DFT results

According to r2SCAN+SOC, electron carriers in Sr₂ZrGeO₆ (No. 225) has a Seebeck coefficient α for a doping density of 1e+18/cm³ at 900 K of -761 μV K⁻¹, a Seebeck coefficient α for a doping density of 1e+19/cm³ at 900 K of -562 μV K⁻¹, a Seebeck coefficient α for a doping density of 1e+20/cm³ at 900 K of -366 μV K⁻¹ and a Seebeck coefficient α for a doping density of 1e+21/cm³ at 900 K of -186 μV K⁻¹.

At the r2SCAN+SOC level, holes in NH₄BAsO₄F (No. 9) (remark: The holes are so heavy that they may hop rather than move in bands, which the calculation assumes) shows a Seebeck coefficient α for a doping density of 1e+18/cm³ at 900 K of 906 μV K⁻¹, a Seebeck coefficient α for a doping density of 1e+19/cm³ at 900 K of 708 μV K⁻¹, a Seebeck coefficient α for a doping density of 1e+20/cm³ at 900 K of 510 μV K⁻¹ and a Seebeck coefficient α for a doping density of 1e+21/cm³ at 900 K of 312 μV K⁻¹.

At the HSE06+SOC level, holes in MgP₂O₆ (magnesium metaphosphate) (No. 15) shows a Seebeck coefficient α for a doping density of 1e+18/cm³ at 900 K of 787 μV K⁻¹, a Seebeck coefficient α for a doping density of 1e+19/cm³ at 900 K of 588 μV K⁻¹, a Seebeck coefficient α for a doping density of 1e+20/cm³ at 900 K of 390 μV K⁻¹ and a Seebeck coefficient α for a doping density of 1e+21/cm³ at 900 K of 189 μV K⁻¹.

According to HSE06+SOC, holes in BaGe2P2 (P42mc) has a Seebeck coefficient α for a doping density of 1e+18/cm³ at 900 K of 533 μV K⁻¹, a Seebeck coefficient α for a doping density of 1e+19/cm³ at 900 K of 340 μV K⁻¹, a Seebeck coefficient α for a doping density of 1e+20/cm³ at 900 K of 177 μV K⁻¹ and a Seebeck coefficient α for a doping density of 1e+21/cm³ at 900 K of 98 μV K⁻¹.

According to r2SCAN+SOC, electron carriers in Na₆WP₄ (No. 186) (remark: The undoped crystal's own electrons and holes change the coefficient by 10 μV/K or more up to 10¹⁸ per cm³ at 900 K, and the second set's often at heavier doping and lower temperature too. Those values hang on the gap, and on giving electrons and holes the same relaxation time. r2SCAN usually makes a gap too narrow. HSE06 gives these bands a gap of 1.80 eV) has a Seebeck coefficient α for a doping density of 1e+18/cm³ at 900 K of -732 μV K⁻¹, a Seebeck coefficient α for a doping density of 1e+19/cm³ at 900 K of -562 μV K⁻¹, a Seebeck coefficient α for a doping density of 1e+20/cm³ at 900 K of -364 μV K⁻¹ and a Seebeck coefficient α for a doping density of 1e+21/cm³ at 900 K of -170 μV K⁻¹.

At the HSE06+SOC level, electron carriers in alpha-beryllium sulfate shows a Seebeck coefficient α for a doping density of 1e+18/cm³ at 900 K of -568 μV K⁻¹, a Seebeck coefficient α for a doping density of 1e+19/cm³ at 900 K of -370 μV K⁻¹ and a Seebeck coefficient α for a doping density of 1e+20/cm³ at 900 K of -183 μV K⁻¹.

According to HSE06+SOC, electron carriers in CsClO₃ (cesium chlorate) (No. 160) has a Seebeck coefficient α for a doping density of 1e+18/cm³ at 900 K of -756 μV K⁻¹, a Seebeck coefficient α for a doping density of 1e+19/cm³ at 900 K of -558 μV K⁻¹, a Seebeck coefficient α for a doping density of 1e+20/cm³ at 900 K of -362 μV K⁻¹ and a Seebeck coefficient α for a doping density of 1e+21/cm³ at 900 K of -183 μV K⁻¹.

At the r2SCAN+SOC level, holes in Pb₄SeBr₆ (No. 44) shows a Seebeck coefficient α for a doping density of 1e+18/cm³ at 900 K of 804 μV K⁻¹, a Seebeck coefficient α for a doping density of 1e+19/cm³ at 900 K of 606 μV K⁻¹ and a Seebeck coefficient α for a doping density of 1e+20/cm³ at 900 K of 408 μV K⁻¹.

At the r2SCAN+SOC level, electron carriers in PbZr₃O₄F₆ (No. 225) shows a Seebeck coefficient α for a doping density of 1e+18/cm³ at 900 K of -738 μV K⁻¹, a Seebeck coefficient α for a doping density of 1e+19/cm³ at 900 K of -540 μV K⁻¹, a Seebeck coefficient α for a doping density of 1e+20/cm³ at 900 K of -341 μV K⁻¹ and a Seebeck coefficient α for a doping density of 1e+21/cm³ at 900 K of -136 μV K⁻¹.

According to r2SCAN+SOC, electron carriers in SrZn(SeO₄)₂ (No. 148) has a Seebeck coefficient α for a doping density of 1e+18/cm³ at 900 K of -542 μV K⁻¹, a Seebeck coefficient α for a doping density of 1e+19/cm³ at 900 K of -346 μV K⁻¹ and a Seebeck coefficient α for a doping density of 1e+20/cm³ at 900 K of -163 μV K⁻¹.

According to HSE06+SOC, holes in Ag₂CdZn₃Ga₂S₈ (No. 1) has a Seebeck coefficient α for a doping density of 1e+18/cm³ at 900 K of 734 μV K⁻¹, a Seebeck coefficient α for a doping density of 1e+19/cm³ at 900 K of 536 μV K⁻¹, a Seebeck coefficient α for a doping density of 1e+20/cm³ at 900 K of 340 μV K⁻¹ and a Seebeck coefficient α for a doping density of 1e+21/cm³ at 900 K of 158 μV K⁻¹.

At the HSE06+SOC level, holes in Ag2SnTe2S (Cmc21) shows a Seebeck coefficient α for a doping density of 1e+18/cm³ at 900 K of -161 μV K⁻¹, a Seebeck coefficient α for a doping density of 1e+19/cm³ at 900 K of 310 μV K⁻¹, a Seebeck coefficient α for a doping density of 1e+20/cm³ at 900 K of 295 μV K⁻¹ and a Seebeck coefficient α for a doping density of 1e+21/cm³ at 900 K of 109 μV K⁻¹.

At the HSE06+SOC level, electron carriers in SbS (No. 164) shows a Seebeck coefficient α for a doping density of 1e+18/cm³ at 900 K of -18 μV K⁻¹, a Seebeck coefficient α for a doping density of 1e+19/cm³ at 900 K of -23 μV K⁻¹ and a Seebeck coefficient α for a doping density of 1e+20/cm³ at 900 K of -54 μV K⁻¹.

According to r2SCAN+SOC, holes in barite (barium sulfate) (remark: The holes are so heavy that they may hop rather than move in bands, which the calculation assumes) has a Seebeck coefficient α for a doping density of 1e+18/cm³ at 900 K of 911 μV K⁻¹, a Seebeck coefficient α for a doping density of 1e+19/cm³ at 900 K of 712 μV K⁻¹, a Seebeck coefficient α for a doping density of 1e+20/cm³ at 900 K of 514 μV K⁻¹ and a Seebeck coefficient α for a doping density of 1e+21/cm³ at 900 K of 317 μV K⁻¹.

According to HSE06+SOC, holes in W₃Te₂Se₄ (No. 187) has a Seebeck coefficient α for a doping density of 1e+19/cm³ at 900 K of 345 μV K⁻¹, a Seebeck coefficient α for a doping density of 1e+20/cm³ at 900 K of 186 μV K⁻¹ and a Seebeck coefficient α for a doping density of 1e+21/cm³ at 900 K of 119 μV K⁻¹.

According to HSE06+SOC, holes in rhombohedral yttrium oxyfluoride has a Seebeck coefficient α for a doping density of 1e+18/cm³ at 900 K of 819 μV K⁻¹, a Seebeck coefficient α for a doping density of 1e+19/cm³ at 900 K of 620 μV K⁻¹, a Seebeck coefficient α for a doping density of 1e+20/cm³ at 900 K of 422 μV K⁻¹ and a Seebeck coefficient α for a doping density of 1e+21/cm³ at 900 K of 225 μV K⁻¹.

According to r2SCAN+SOC, electron carriers in K₂ZrO₃ (potassium zirconate) (No. 62) has a Seebeck coefficient α for a doping density of 1e+18/cm³ at 900 K of -561 μV K⁻¹, a Seebeck coefficient α for a doping density of 1e+19/cm³ at 900 K of -364 μV K⁻¹, a Seebeck coefficient α for a doping density of 1e+20/cm³ at 900 K of -180 μV K⁻¹ and a Seebeck coefficient α for a doping density of 1e+21/cm³ at 900 K of -66 μV K⁻¹.

At the HSE06+SOC level, electron carriers in Sr₃Mo₂N₆ (No. 44) shows a Seebeck coefficient α for a doping density of 1e+18/cm³ at 900 K of -646 μV K⁻¹, a Seebeck coefficient α for a doping density of 1e+19/cm³ at 900 K of -448 μV K⁻¹, a Seebeck coefficient α for a doping density of 1e+20/cm³ at 900 K of -254 μV K⁻¹ and a Seebeck coefficient α for a doping density of 1e+21/cm³ at 900 K of -85 μV K⁻¹.

At the r2SCAN+SOC level, electron carriers in CuCdAlTe₃ (No. 8) shows a Seebeck coefficient α for a doping density of 1e+18/cm³ at 900 K of -529 μV K⁻¹, a Seebeck coefficient α for a doping density of 1e+19/cm³ at 900 K of -353 μV K⁻¹, a Seebeck coefficient α for a doping density of 1e+20/cm³ at 900 K of -209 μV K⁻¹ and a Seebeck coefficient α for a doping density of 1e+21/cm³ at 900 K of -77 μV K⁻¹.

According to r2SCAN+SOC, holes in Ca₄GeS₅ (No. 79) has a Seebeck coefficient α for a doping density of 1e+18/cm³ at 900 K of 708 μV K⁻¹, a Seebeck coefficient α for a doping density of 1e+19/cm³ at 900 K of 510 μV K⁻¹, a Seebeck coefficient α for a doping density of 1e+20/cm³ at 900 K of 311 μV K⁻¹ and a Seebeck coefficient α for a doping density of 1e+21/cm³ at 900 K of 104 μV K⁻¹.

At the HSE06+SOC level, electrons in SrAl2Si2O8 (C2/c) shows a Seebeck coefficient α for a doping density of 1e+18/cm³ at 900 K of -538 μV K⁻¹, a Seebeck coefficient α for a doping density of 1e+19/cm³ at 900 K of -342 μV K⁻¹ and a Seebeck coefficient α for a doping density of 1e+20/cm³ at 900 K of -160 μV K⁻¹.

At the r2SCAN+SOC level, electron carriers in CuCd₂InS₄ (No. 121) (remark: The undoped crystal's own electrons and holes change the coefficient by 10 μV/K or more up to 10¹⁸ per cm³ at 900 K, and the second set's often at heavier doping and lower temperature too. Those values hang on the gap, and on giving electrons and holes the same relaxation time. r2SCAN usually makes a gap too narrow. HSE06 gives these bands a gap of 1.47 eV) shows a Seebeck coefficient α for a doping density of 1e+18/cm³ at 900 K of -279 μV K⁻¹, a Seebeck coefficient α for a doping density of 1e+19/cm³ at 900 K of -194 μV K⁻¹ and a Seebeck coefficient α for a doping density of 1e+20/cm³ at 900 K of -75 μV K⁻¹.

According to r2SCAN+SOC, electron carriers in spinel cadmium indium sulfide has a Seebeck coefficient α for a doping density of 1e+18/cm³ at 900 K of -395 μV K⁻¹, a Seebeck coefficient α for a doping density of 1e+19/cm³ at 900 K of -208 μV K⁻¹ and a Seebeck coefficient α for a doping density of 1e+20/cm³ at 900 K of -91 μV K⁻¹.

At the HSE06+SOC level, electron carriers in CuAu-ordered copper aluminum disulfide shows a Seebeck coefficient α for a doping density of 1e+18/cm³ at 900 K of -538 μV K⁻¹, a Seebeck coefficient α for a doping density of 1e+19/cm³ at 900 K of -348 μV K⁻¹, a Seebeck coefficient α for a doping density of 1e+20/cm³ at 900 K of -198 μV K⁻¹ and a Seebeck coefficient α for a doping density of 1e+21/cm³ at 900 K of -114 μV K⁻¹.